We ran DFT-HSE06 on CoCuS2 (P21/m, #11) (remark: doubtful) and found that its unit cell volume is 129.7 Å³ and its number of atoms in the cell is 8. We ran r2SCAN+rVV10 on Ba2CrS3 (Pnma) and found that its unit cell volume (24 atoms) is 641.5 Å³ and its volume per atom is 26.73 Å³. When Ga2PtCs3Sb3 (P-62m, #189) is calculated with HSE06+D3, the unit cell volume (9 atoms) is 307.7 Å³. When ferroelectric LiTaO3 (R3c) is calculated with DFT-PBE, the unit cell volume (hexagonal axes) is 325.2 Å³ and the number of atoms in the cell is 30. We ran DFT-r2SCAN on Sc5As4Se (Immm, #71) and found that its unit cell volume (Z = 2) is 411.2 Å³. When HgCd3Te4 (P-4m2, #115) is calculated with DFT (LDA), the unit cell volume is 264.8 Å³ and the number of formula units Z is 1. We ran DFT-PBE on MoWTa (Fmm2, #42) and found that its unit cell volume is 199.7 Å³, its number of atoms in the cell is 12 and its volume per atom is 16.64 Å³. When CaMgCu2P2 (P-3m1) is calculated with DFT (LDA), the unit cell volume (Z = 1) is 94.98 Å³ and the volume per atom is 15.83 Å³.